rhombohedral Pd₃In₃Sn₂ [R3m, rhombohedral]; GGA-PBE; cell volume V (hexagonal axes) 545.8 Å³; number of formula units Z 3
trigonal Cs₂NaGdH₂F₄ [P3̄m1, trigonal]; r2SCAN meta-GGA; cell volume V 574.5 Å³; number of atoms in the cell 30; volume per atom 19.15 Å³
trigonal Mg₂BeAsCl₃ [P3̄m1, trigonal]; r2SCAN meta-GGA; cell volume V (14 atoms) 290.8 Å³
orthorhombic HfSn₂SiO₈ [Pmm2, orthorhombic]; SevenNet-0 (machine-learned potential); cell volume V (Z = 2) 275.3 Å³